Calculated properties

crystal & symmetry & method & result \\
\hline
Eu2RhIrSn4 & Amm2 & r2SCAN & rhodium electric field gradient (V_zz) -3.96 ×10²¹ V/m²; rhodium electric field gradient (EFG) asymmetry parameter 0.92 \\
tetragonal Ca2Rh5AgSi2 & P4/mbm, no. 127 & r2SCAN & silicon electric field gradient (V_zz) 1.78 ×10²¹ V/m²; silicon electric field gradient (EFG) asymmetry parameter 0.61 \\
Cr4Mn2Ga3C3 & C2/c & r2SCAN & manganese electric field gradient (V_zz) -0.81 ×10²¹ V/m²; manganese electric field gradient (EFG) asymmetry parameter 0.80; magnitude of the Mn quadrupole coupling constant 6.48 MHz; highest nuclear quadrupole resonance frequency of manganese 1.77 MHz \\
monoclinic Mg4GaSn & C2/m, no. 12 & r2SCAN & gallium electric field gradient (V_zz) 4.88 ×10²¹ V/m²; gallium electric field gradient (EFG) asymmetry parameter 0.47; magnitude of the Ga quadrupole coupling constant 20.2 MHz; highest nuclear quadrupole resonance frequency of gallium 10.5 MHz; tin electric field gradient (V_zz) -9.02 ×10²¹ V/m²; tin electric field gradient (EFG) asymmetry parameter 0.50 \\
RhGeTe & Pbca & r2SCAN & tellurium electric field gradient (V_zz) 6.60 ×10²¹ V/m²; tellurium electric field gradient (EFG) asymmetry parameter 0.78 \\
cubic AgAuZn4 & F-43m, no. 216 & r2SCAN & silver electric field gradient (V_zz) 0.00 ×10²¹ V/m²; gold electric field gradient (V_zz) 0.00 ×10²¹ V/m²; zinc electric field gradient (V_zz) -4.22 ×10²¹ V/m²; zinc electric field gradient (EFG) asymmetry parameter 0.00; magnitude of the Zn quadrupole coupling constant 12.4 MHz; highest nuclear quadrupole resonance frequency of zinc 3.73 MHz \\
Ca8Ag2In & Cm & r2SCAN & indium electric field gradient (V_zz) -7.90 ×10²¹ V/m²; indium electric field gradient (EFG) asymmetry parameter 0.49; magnitude of the In quadrupole coupling constant 147 MHz; highest nuclear quadrupole resonance frequency of indium 24.1 MHz \\
orthorhombic Mg2Au2Zn & Immm, no. 71 & r2SCAN & magnesium electric field gradient (V_zz) -0.67 ×10²¹ V/m²; magnesium electric field gradient (EFG) asymmetry parameter 0.18; magnitude of the Mg quadrupole coupling constant 3.21 MHz; highest nuclear quadrupole resonance frequency of magnesium 0.957 MHz; zinc electric field gradient (V_zz) 9.32 ×10²¹ V/m²; zinc electric field gradient (EFG) asymmetry parameter 0.41 \\
KBC4O8 & Cmcm & r2SCAN & potassium electric field gradient (V_zz) 2.38 ×10²¹ V/m²; potassium electric field gradient (EFG) asymmetry parameter 0.70; magnitude of the K quadrupole coupling constant 3.47 MHz; highest nuclear quadrupole resonance frequency of potassium 1.87 MHz; boron electric field gradient (V_zz) -0.49 ×10²¹ V/m²; boron electric field gradient (EFG) asymmetry parameter 0.24 \\
tetragonal SrMnSn & P4/nmm, no. 129 & r2SCAN & strontium electric field gradient (V_zz) 1.51 ×10²¹ V/m²; strontium electric field gradient (EFG) asymmetry parameter 0.00; magnitude of the Sr quadrupole coupling constant 11.2 MHz; highest nuclear quadrupole resonance frequency of strontium 1.86 MHz; manganese electric field gradient (V_zz) 0.59 ×10²¹ V/m²; manganese electric field gradient (EFG) asymmetry parameter 0.00 \\
La3Ni2PdSn3 & P-62m & r2SCAN & lanthanum electric field gradient (V_zz) 5.75 ×10²¹ V/m²; lanthanum electric field gradient (EFG) asymmetry parameter 0.49; magnitude of the La quadrupole coupling constant 28.7 MHz; highest nuclear quadrupole resonance frequency of lanthanum 5.98 MHz; nickel electric field gradient (V_zz) 7.69 ×10²¹ V/m²; nickel electric field gradient (EFG) asymmetry parameter 0.00 \\
trigonal Ta3RhBe8 & P3m1, no. 156 & r2SCAN & rhodium electric field gradient (V_zz) -2.26 ×10²¹ V/m²; rhodium electric field gradient (EFG) asymmetry parameter 0.00 \\
triclinic C9H10HoNO9 & P-1, no. 2 & r2SCAN+rVV10 & nitrogen electric field gradient (V_zz) -4.05 ×10²¹ V/m²; nitrogen electric field gradient (EFG) asymmetry parameter 0.53; magnitude of the N quadrupole coupling constant 2.00 MHz; highest nuclear quadrupole resonance frequency of nitrogen 1.77 MHz \\
Sc5RhIn4 & P4/mmm & r2SCAN & rhodium electric field gradient (V_zz) 2.89 ×10²¹ V/m²; rhodium electric field gradient (EFG) asymmetry parameter 0.00 \\
orthorhombic Fr2CdH4 & Pnma, no. 62 & r2SCAN & cadmium electric field gradient (V_zz) 1.73 ×10²¹ V/m²; cadmium electric field gradient (EFG) asymmetry parameter 0.50 \\
tetragonal Y2MgIr3Ge4 & P-4m2, no. 115 & r2SCAN & yttrium electric field gradient (V_zz) 3.84 ×10²¹ V/m²; yttrium electric field gradient (EFG) asymmetry parameter 0.19; magnesium electric field gradient (V_zz) 0.77 ×10²¹ V/m²; magnesium electric field gradient (EFG) asymmetry parameter 0.00; magnitude of the Mg quadrupole coupling constant 3.70 MHz; highest nuclear quadrupole resonance frequency of magnesium 1.11 MHz \\
TlSc3(BO3)4 & R32 & r2SCAN & thallium electric field gradient (V_zz) -5.42 ×10²¹ V/m²; thallium electric field gradient (EFG) asymmetry parameter 0.00; scandium electric field gradient (V_zz) -1.99 ×10²¹ V/m²; scandium electric field gradient (EFG) asymmetry parameter 0.38; magnitude of the Sc quadrupole coupling constant 10.6 MHz; highest nuclear quadrupole resonance frequency of scandium 2.23 MHz \\
tetragonal ordered Hg0.5Cd0.5Te & I-42d, no. 122 & r2SCAN+rVV10 & cadmium electric field gradient (V_zz) -0.127 ×10²¹ V/m²; cadmium electric field gradient (EFG) asymmetry parameter 0.00; tellurium electric field gradient (V_zz) -7.65 ×10²¹ V/m²; tellurium electric field gradient (EFG) asymmetry parameter 0.99 \\
triclinic C8H21NO4S & P-1, no. 2 & r2SCAN+rVV10 & nitrogen electric field gradient (V_zz) 1.82 ×10²¹ V/m²; nitrogen electric field gradient (EFG) asymmetry parameter 0.99; magnitude of the N quadrupole coupling constant 0.900 MHz; highest nuclear quadrupole resonance frequency of nitrogen 0.897 MHz; sulfur electric field gradient (V_zz) 5.28 ×10²¹ V/m²; sulfur electric field gradient (EFG) asymmetry parameter 0.15 \\
tetragonal MgVNi6 & P4/mmm, no. 123 & r2SCAN & magnesium electric field gradient (V_zz) 0.19 ×10²¹ V/m²; magnesium electric field gradient (EFG) asymmetry parameter 0.00; magnitude of the Mg quadrupole coupling constant 0.921 MHz; highest nuclear quadrupole resonance frequency of magnesium 0.276 MHz; vanadium electric field gradient (V_zz) 0.21 ×10²¹ V/m²; vanadium electric field gradient (EFG) asymmetry parameter 0.00 \\
orthorhombic Be2MnBr6 & Ibam, no. 72 & r2SCAN+U+rVV10 & beryllium electric field gradient (V_zz) -0.094 ×10²¹ V/m²; beryllium electric field gradient (EFG) asymmetry parameter 0.64; magnitude of the Be quadrupole coupling constant 0.120 MHz; highest nuclear quadrupole resonance frequency of beryllium 0.064 MHz; manganese electric field gradient (V_zz) 1.93 ×10²¹ V/m²; manganese electric field gradient (EFG) asymmetry parameter 0.82 \\
tetragonal MnCo2Zn & P4/mmm, no. 123 & r2SCAN & manganese electric field gradient (V_zz) -0.17 ×10²¹ V/m²; manganese electric field gradient (EFG) asymmetry parameter 0.00; magnitude of the Mn quadrupole coupling constant 1.39 MHz; highest nuclear quadrupole resonance frequency of manganese 0.417 MHz; cobalt electric field gradient (V_zz) 2.55 ×10²¹ V/m²; cobalt electric field gradient (EFG) asymmetry parameter 0.00 \\
LiPuOTe & P4/nmm & r2SCAN & lithium electric field gradient (V_zz) -0.05 ×10²¹ V/m²; lithium electric field gradient (EFG) asymmetry parameter 0.24; magnitude of the Li quadrupole coupling constant 0.049 MHz; highest nuclear quadrupole resonance frequency of lithium 0.025 MHz; oxygen electric field gradient (V_zz) 1.06 ×10²¹ V/m²; oxygen electric field gradient (EFG) asymmetry parameter 0.16 \\
hexagonal Ca5V3O12(O2) & P63/m, no. 176 & r2SCAN & vanadium electric field gradient (V_zz) -2.48 ×10²¹ V/m²; vanadium electric field gradient (EFG) asymmetry parameter 0.59; magnitude of the V quadrupole coupling constant 3.12 MHz; highest nuclear quadrupole resonance frequency of vanadium 0.645 MHz \\